First-principles data

NiCoFe2(11-20) slab [R3m], 4.9-Å-thick slab by HSE06 (remark: doubtful: the cells may differ in a second way, such as a distortion that only some of them made, so their differences needn't come from the stated change) => work function 4.0 eV
Hf3P [I-4], (100) surface, 10.6 Å film by HSE06 (remark: doubtful: it includes the strain energy of another functional's geometry) => surface energy 2.1 J/m²